lithium zirconium sulfide Li4ZrS4 [I-42m] | HSE12s | calculated band gap: 3.95 eV
CaCl2 [P42/mnm] | mBEEF | calculated band gap: 6.28 eV [expt.: CaCl2 (Pnnm): band gap 10.5 eV (single crystal, XPS and quantum yield)]
C3H2AgN3O2 [P21/c] | HSE06 hybrid DFT | calculated band gap: 2.73 eV
AsHf4PSi2Te4 [I-42m] | HSE06+D3(BJ) | calculated band gap: 0.00 eV
calcium palladium oxide Ca2Pd3O5 [Cmmm], start: HSE06 | GW (G₀W₀@HSE06) | calculated band gap: 1.31 eV
cesium potassium lanthanum bromide Cs2KLaBr6 [P21/c] | r2SCAN+rVV10 | calculated band gap: 4.69 eV
palladium niobium oxide PdNb2O6 [C2/m], at the lattice parameters of CuNb2O6 | mBJ (remark: doubtful: a missing or small moment may come from starting with too little spin, or none) | calculated band gap: 0.82 eV
lanthanum copper silicide La2Cu6Si3 [P-62m] | HSE06 hybrid DFT | calculated band gap: 0.00 eV
calcium iron oxide CaFe5O7 [P21/m] | r2SCAN+U | calculated band gap: 0.68 eV
Cs2TlVSe4 [I-42m], (100) surface, 12.7 Å film | HISS | calculated band gap: 2.54 eV
V6Rh5Pt [Immm] | r2SCAN meta-GGA | calculated band gap: 0.00 eV
FeCoGa intermetallic [I4mm] | AM05 | calculated band gap: 0.00 eV
zirconium gallium fluoride ZrGa2F8 [C2/m] | mBEEF | calculated band gap: 4.46 eV
calcium aluminum boride CaAl2B28 [P1] | HSE06 hybrid DFT | calculated band gap: 1.39 eV
ZnAl3 intermetallic [P4/mmm] | LDA (VWN) | calculated band gap: 0.00 eV
AlInPSb [P-4m2] | HSE06 hybrid DFT | calculated band gap: 0.94 eV